Calculated properties

frankdicksonite (BaF2), point defect Mn_{Ba} by DD-RSH-CAM (remark: further charges may be stable) => transition level (0/−2) above E_v 10.67 eV, transition level (0/−2) below E_c 1.80 eV, triple acceptor level (−2/−3) above E_v 11.72 eV, triple acceptor level (−2/−3) below E_c 0.74 eV
orthorhombic Li3BS3 [#62], point defect Cr_{Li}, site 8d at 0.17 0.51 0.6 by HSE06 (remark: further charges may be stable) => double donor level (+2/+1) above E_v 0.48 eV, double donor level (+2/+1) below E_c 3.65 eV, donor level (+1/0) above E_v 2.29 eV, donor level (+1/0) below E_c 1.84 eV, acceptor level (0/−1) above E_v 3.88 eV, acceptor level (0/−1) below E_c 0.25 eV
rhombohedral BaSiF6 [#166], point defect O_{F} by r²SCAN with HSE06 band edges => donor level (+1/0) above E_v 1.51 eV, donor level (+1/0) below E_c 8.65 eV, acceptor level (0/−1) above E_v 4.42 eV, acceptor level (0/−1) below E_c 5.75 eV
tetragonal BiAl2Se4 [#126], point defect Cl_{Se} by r²SCAN+rVV10 with HSE06 band edges => donor level (+1/0) above E_v 2.10 eV, donor level (+1/0) below E_c 0.92 eV
orthorhombic ScNbO4 [#30], point defect Cl_{O}, site 4c at 0.19 0.21 0.29 by r²SCAN with HSE06 band edges (remark: further charges may be stable) => donor level (+1/0) above E_v 4.08 eV, donor level (+1/0) below E_c 0.83 eV
β-La2WO6 [P212121], interstitial O by HSE06 => transition level (+2/0) above E_v 1.32 eV, transition level (+2/0) below E_c 3.42 eV, transition level (0/−2) above E_v 2.55 eV, transition level (0/−2) below E_c 2.20 eV
tetragonal Zn2GaPN4 [#82], point defect O_{N} by r²SCAN with HSE06 band edges (remark: further charges may be stable) => transition level (+1/−1) above E_v 3.80 eV, transition level (+1/−1) below E_c 0.08 eV
HfO2 [Pca21], Mg on Hf's site next to a vacancy of O by PBE0 => acceptor level (0/−1) above E_v 4.88 eV, double acceptor level (−1/−2) above E_v 5.00 eV, transition level (−2/−4) above E_v 6.09 eV